Computed values

Cd2SnAs4 [Pnma] | r²SCAN+rVV10 | energy separation between the two highest valence bands: 0.11 eV